Task: estimate the HSE06 result for a Cu_{Ge} center in melt-quenched amorphous GeO₂ (site-averaged) (remark: this method missed its lab check; a learned potential made the glass).
Answer: vertical trap level above the valence band edge for q = 0 → -1 4.17 eV, E_c − E_vert(0→-1) 1.06 eV, vertical trap level above the valence band edge for q = -1 → 0 0.88 eV, E_c − E_vert(-1→0) 4.35 eV, vertical trap level above the valence band edge for q = -1 → -2 5.16 eV and E_c − E_vert(-1→-2) 0.07 eV